Simulation summary

Mg2PbSnTe4 [P2/m] was studied in PBEsol, where its ⟨d⟩ from the Te site to its 6 NNs equals 3.081 angstrom.